Simulation summary

Q: What does MACE-MPA-0 (machine-learned potential) give for Ni2AgSn (F-43m)?
A: The cell volume (16 atoms) is 240.9 Å³.